| crystal | space group | case | method | remark | result |
|---|---|---|---|---|---|
| Na2Li5Sn4 | R-3m | - | DFT-r2SCAN | - | N(EF) including spin-orbit coupling 0.21 per eV per atom |
| Hf2N2O | I4/mmm | - | DFT-PBEsol | doubtful | lattice thermal conductivity κ⊥ (normal to c) at 300 K 31.07 W/m-K |
| BaUCl6 | R-3 | - | r2SCAN+U shifted to the HSE06 gap | - | refractive index extrapolated to infinite wavelength 1.70; clamped-ion dielectric permittivity ε(∞) 2.90; refractive index at a wavelength of 589 nm 1.73; birefringence Δn at long wavelengths 0.003; double refraction for 589 nm light 0.003; Abbe number 35 |
| AlVCl6 | R-3 | - | PET-OMat-S (machine-learned potential) | - | transverse sound velocity vt of the polycrystalline aggregate 3.203 km/s; Debye temperature from elastic constants 377.1 K |
| MnAu14Ge | Amm2 | - | DFT-r2SCAN | - | closest Au–Ge contact distance 2.83 Å; closest Mn–Au contact distance 2.84 Å; first-neighbor distance r(Au–Au) 2.87 Å |
| HfSiC2 | Pmc21 | - | DFT-HSE06 | - | heat of formation -0.22 eV per atom |
| MgZn7O8 | P3m1 | gap: HSE06, wavelength: 532, thickness: 500 | r2SCAN with independent particles and HSE06's gap, at 532 nm | - | refractive index n at 532 nm (below the direct band gap) 2.00; refractive-index anisotropy Δn at 532 nm (when below the direct energy gap) 0.003 |
| LaAuO2 | P2/c | - | DFT-r2SCAN | - | mass density 8.36 g/cm3; energy relative to the most stable decomposition products 101 meV atom⁻¹; E_coh per atom 5.59 eV per atom |